Simulation summary

Pnma CaTiO3(001) on P31c Si3N4(10-10) / r2SCAN+rVV10 with HSE06 band edges / VBM of CaTiO3 relative to Si3N4 -2.17 eV / CBM of CaTiO3 relative to Si3N4 -4.39 eV
orthorhombic HfSnZnN (space group Cmcm, No. 63) / SOGGA11 / cell volume per atom 19 Å3/atom
BaSr2CaIn4 (space group R-3m) / DFT-r2SCAN / DOS at EF 0.50 per eV per atom
rhombohedral AlB4P3As2 (space group R3m, No. 160) / PET-OMAD-S (machine-learned potential) / stiffness matrix element C44 72.89 GPa / νH 0.219 / empirically predicted hardness HV 12.81 GPa / longitudinal wave speed cL in a polycrystal 7.958 km/s / polycrystalline transverse sound velocity 4.771 km/s / elastic Debye temperature θD 652.9 K